With DFT-r2SCAN, we obtain for AgIn₄Sn [Fddd] a states at the Fermi level per eV per atom of its element (Ag 4d) of 0.056, a states at the Fermi level per eV per atom of its element (In 5s) of 0.13, a states at the Fermi level per eV per atom of its element (In 5p) of 0.31, a states at the Fermi level per eV per atom of its element (Sn 5s) of 0.087 and a states at the Fermi level per eV per atom of its element (Sn 5p) of 0.50.

Calculations on Ru replacing Ir (Ru_Ir) (site 2 of 2) in TiCrIr₆ [P4/mmm] (site fraction 1/24) with DFT-r2SCAN (remark: doubtful) yield a density of states within about 0.4 eV of the Fermi level of 0.757 states/eV per atom, a spin polarisation near the Fermi level of 25.54 %, a net spin moment of the cell of 3.935 μB and a largest spin moment on one atom of 2.219 μB.

With Boltzmann equation in r2SCAN, we obtain for LiSbTeO₆ [R3] (temperature: 300) a mean lattice thermal conductivity at 300 K by the Boltzmann equation in r2SCAN of 19.30 W/(m K), a lattice thermal conductivity in its worst direction at 300 K by the Boltzmann equation in r2SCAN of 17.35 W/(m K), a ratio of the best direction's lattice thermal conductivity to the worst's at 300 K by the Boltzmann equation in r2SCAN of 1.34, a mean width of the phonons, as a share of their frequency, at 300 K by the Boltzmann equation in r2SCAN of 1.09 % and a share of the lattice thermal conductivity that is tunnelling between modes at 300 K by the Boltzmann equation in r2SCAN of 1.34 %.

Experiment gives Ba2Ce(CO3)3F (phase not stated) a refractive index of 1.584 (at 589 nm, least principal value). Calculations on kukharenkoite-(Ce) (Ba₂Ce(CO₃)₃F) with r2SCAN+U shifted to the HSE06 gap yield a refractive index at long wavelengths of 1.65, an electronic permittivity of 2.73, a refractive index at 589 nm of 1.66, a birefringence at long wavelengths of 0.132, a birefringence at 589 nm of 0.136 and a Abbe number of 80.